Calculated properties

Compound & Space group & System & Theory & Remark & Result \\
\hline
Y2ScGa2 & P4/mbm & - & r2SCAN & - & colour parameter L* 73; CIE a* 11; CIELAB b* (+ yellow, − blue) 5; CIELAB chroma C* 12 \\
CdTe & F-43m & Zn migration by the interstitial mechanism, zinc-blende, charge +2 & r2SCAN & - & barrier to long-range migration in three dimensions 0.73 eV \\
RuIrO$_3$ & Pm & - & r2SCAN & - & total magnetic moment per atom 0.00 Bohr magnetons per atom \\
Sr3Ga2N4 & Pnna & - & r2SCAN & - & rms displacement u$_{rms}$ of Sr along [100] at T = 298 K 0.087 Å; rms vibrational amplitude of Sr in the b direction at 298 K 0.099 Å; square root of the c-axis mean-square displacement (MSD) of Sr at 298 K 0.093 Å; rms displacement u$_{rms}$ of Ga along [100] at T = 298 K 0.073 Å; rms vibrational amplitude of Ga in the b direction at 298 K 0.067 Å; square root of the c-axis mean-square displacement (MSD) of Ga at 298 K 0.079 Å \\
BaFeNpO$_5$ & C2/c & - & r²SCAN+U & - & convex hull distance ΔE$_{hull}$ 127 meV/atom; calculated density 6.58 g cm⁻³ \\
Sr$_3$NbFe$_2$S$_9$ & P$\bar{3}$m1 & - & PET-OMat-S (machine-learned potential) & - & mean atomic volume 21.2 Å3/atom \\
Ac$_2$TiVO$_6$ & P2$_1$/c & - & HSE06 & - & largest unsigned sphere-projected magnetic moment among vanadium sites 2.07 Bohr magnetons \\
MgW$_2$O$_6$ & P2$_1$/c & - & PBEsol & - & formation energy -2.29 eV/atom \\
gallium(III) oxide (Ga$_2$O$_3$) & - & Ti interstitial migration, β-phase, q = +4 & r2SCAN & this method missed its lab check & E$_{mig}$ for diffusion along [0 0 1] 0.81 eV \\
MgHf2O5 & Cmcm & Cl on O's site, site 4c at 0 0.77 0.25 & r²SCAN with HSE06 band edges & further charges may be stable & E$_{ZPL}$ (hole capture, initial charge 0) 5.26 eV; E$_{rel}$ (h⁺ capture at q = 0) 1.44 eV; ⟨ħω⟩ (h⁺ capture, initial q = 0) 49 meV; lower limit on the Huang–Rhys factor for hole capture by a center of charge 0 29.3; ΔE$_b$ (classical, nonradiative hole capture, q = 0) 2.55 eV; photoluminescence peak energy for radiative recombination of a valence-band hole with the defect in charge state 0 3.83 eV \\
Mg$_5$SSe$_4$ & Immm & - & PBEsol & doubtful & electron effective mass m* 0.29 m_e \\
1L HfSe$_2$ in contact with Ni(100) & - & - & r²SCAN+rVV10 with HSE06 band edges & this method failed a lab check: a barrier's change between two contacts, against spectra & electron injection barrier 0.236 eV; hole injection barrier 0.90 eV \\
CsLiZnO$_2$ & P3m1 & - & PBEsol & - & Debye temperature from elastic constants 367.6 K \\
Ca$_2$Pd$_2$Pt$_2$As$_3$ & I$\bar{4}$m2 & - & r2SCAN & - & rigidity modulus 30.8 GPa; Young's modulus E 84.4 GPa; Poisson ratio 0.37; calculated density 8.50 g cm⁻³; bulk modulus 108 GPa; universal anisotropy factor A$_U$ 0.17 \\
AuGaS$_2$ & R$\bar{3}$m & at 600 K & r2SCAN & - & κ$_L$ 3.4 W/m·K; phonon thermal conductivity of the isotopically pure crystal 3.4 W/m·K; lattice thermal conductivity κ$_L$ for 100 nm grains 2.4 W/m·K; thermal diffusivity due to phonons 1.7 mm²/s; volumetric specific heat at constant volume 2.00 MJ/(m³ K); anharmonic phonon linewidth as a percentage of phonon frequency (weighted by heat capacity) 6.0 \\
olivine-type LiNiAsO$_4$ & - & - & r²SCAN+U & - & number of electrons in occupied 3d states per Ni atom 8.2; occupied Ni 3d band centre relative to the VBM -2.10 eV; number of electrons in occupied 4s states per As atom 0.6; occupied As 4s band centre relative to the VBM -8.55 eV; number of electrons in occupied 4p states per As atom 1.2; occupied As 4p band centre relative to the VBM -4.95 eV \\
Te$_{71}$Sn$_{15}$Ge$_{14}$ glass & - & - & r²SCAN+rVV10 & a learned potential made the glass; this method failed its lab check; its conductivities tend to be low & 600 K thermal conductivity by the Allen-Feldman (AF) method 0.146 W/m·K \\
RuRh$_2$Pt & I$\bar{4}$m2 & - & MS0 & - & mean atomic volume 13.8 Å3/atom \\
NaCl(100) [Fm$\bar{3}$m] deposited on CaS(100) [Fm$\bar{3}$m] & - & - & r²SCAN+rVV10 with HSE06 band edges & - & band offset VBM(NaCl) − VBM(CaS) -2.65 eV; band offset CBM(NaCl) − CBM(CaS) 0.637 eV \\
SrV$_{13}$O$_{18}$ & P1 & - & r²SCAN+U & - & calculated density 5.06 g cm⁻³ \\
Na$_7$Sr$_8$Mg$_9$ & P$\bar{3}$m1 & - & r²SCAN, harmonic & - & lowest Γ-point optical phonon frequency (r2SCAN, negative if imaginary) 31 cm^-1; maximum Γ-point phonon frequency ω$_{max}$ (r²SCAN, no non-analytic term correction) 219 cm^-1; lowest r2SCAN phonon frequency at zone-boundary points q = G/2 (negative if imaginary) 14 cm^-1; frequency of the most unstable phonon mode from r2SCAN (negative, or 0 if all modes are stable) 0 cm^-1; highest frequency in the r²SCAN phonon dispersion 219 cm^-1; phonon DOS centroid (r2SCAN) 114 cm^-1 \\
Bi$_{12}$RuO$_{20}$ & I23 & - & r2SCAN & - & convex hull distance ΔE$_{hull}$ 41 meV/atom; atomisation energy per atom 3.98 eV/atom; calculated density 9.08 g cm⁻³; formation energy with SOC -1.081 eV/atom \\
K$_5$InO$_4$ & Pmmn & - & r2SCAN & - & mean Bader atomic volume of potassium 21.0 Å³; mean Bader atomic volume of indium 17.7 Å³; mean Bader atomic volume of oxygen 20.6 Å³ \\
SmCo2Si2 & I4/mmm & - & r2SCAN & - & colour parameter L* 70; CIE a* 2; CIELAB b* (+ yellow, − blue) 2; CIELAB chroma C* 3 \\